First-principles data

According to DFT-r2SCAN, In2GaAl3N6 (P31m) has an εs of 9.7.
According to DFT-PBEsol, Ta2ZnC (R-3m, no. 166) has a softest optical mode frequency at q = 0 (negative if unstable) of 117.2 cm⁻¹, a basal-plane ρe-ph at room temperature of 33.48 μΩ·cm, a c-axis resistivity due to electron-phonon scattering at room temperature of 25.39 μΩ·cm, an EPC constant λ of 0.287 and an electron MFP at room temperature of 9.611 nm.